Computed values

C4H6O2Se2 (No. 2), in the unit cell of C4H6O2S2 by rVV10 → lowest ω_opt(Γ) (< 0 if imaginary) 54.23 cm-1
Sr2AlSbO6 (No. 225), holes by r2SCAN with spin–orbit coupling → thermoelectric power at 900 K and a carrier density of 1e+18 cm⁻³ 831 μV/K, thermoelectric power at 900 K and a carrier density of 1e+19 cm⁻³ 633 μV/K, thermoelectric power at 900 K and a carrier density of 1e+20 cm⁻³ 434 μV/K, thermoelectric power at 900 K and a carrier density of 1e+21 cm⁻³ 238 μV/K
LiNd2FeO6 (R-3) by r2SCAN+U → atomic volume 10.9 Å³ per atom
CmOBr (No. 129) by r2SCAN+rVV10 → electron effective mass in the ab plane 1.3 m0, conduction-band effective mass along c 21 m0